crystal	symmetry	case	theory	result
YSc2HfS6	R3	-	r2SCAN meta-GGA	number of 4d electrons per yttrium atom in filled states 1.8; number of 3d electrons per scandium atom in filled states 1.6; number of 5d electrons per hafnium atom in filled states 2.6; number of 3p electrons per sulfur atom in filled states 4.8; normalized first moment of the occupied S 3p projected density of states about EF -4.34 eV
CsLiLaCl5	C2/c	-	r²SCAN+rVV10	hull distance 89 meV atom⁻¹; cohesive energy 4.13 eV per atom; crystallographic density Dx 2.85 g/cm^3
AgCuZnSiSe4	I-4	+1% biaxial strain in the (100) plane	r2SCAN meta-GGA	strain energy Es 0.981 meV atom⁻¹; ⟨σ∥⟩ (tension positive) 0.686 GPa
Sc(TeO3)F	Pnna	Zr_Sc, site 4c at 0.25 0 0.18, in the growth that favours it most	r²SCAN with HSE06 band edges	defect formation enthalpy with the Fermi energy at midgap 0.30 eV